LiLaBi2O7 in I-4m2 by DFT-LDA -> volume of the conventional unit cell 318.8 Å³, number of formula units Z 2, volume per atom 14.49 Å³
tetragonal NaMg2GaTe4 in #121 by r2SCAN+rVV10 -> unit cell volume (16 atoms) 535.2 Å³, volume per atom 33.45 Å³
Sn3Ge3As8 in R3 by PBE+D3 -> cell volume V (hexagonal axes, 42 atoms) 1105 Å³
monoclinic SrCu3SO3 in #6 by r²SCAN -> unit-cell volume 127.3 Å³, number of formula units Z 1
monoclinic TaSeCl in #12 by vdW-DF-cx -> conventional cell volume 258.7 Å³, number of formula units Z 4
trigonal MgZn5Se2Te4 in #156 by PET-OMat-S (machine-learned potential) -> volume of the unit cell 340.0 Å³, number of atoms in the cell 12, volume per atom 28.33 Å³
cubic LiScNbAl in #216 by r²SCAN -> conventional cell volume (16 atoms) 281.4 Å³
orthorhombic Lu2S2Te in #71 by r²SCAN -> unit-cell volume (Z = 2) 281.7 Å³